Computed values

Ca3ZnO4 [#139]
functional: rigid-ion Morse (force field)
bulk modulus: 127 GPa

HfBe2C2 [#164]
functional: DFT-r2SCAN
bulk modulus: 224 GPa

Rb3SeF [#221]
functional: r2SCAN+rVV10
bulk modulus: 25 GPa

ScHf2N [R-3m]
functional: DFT-r2SCAN
bulk modulus: 136 GPa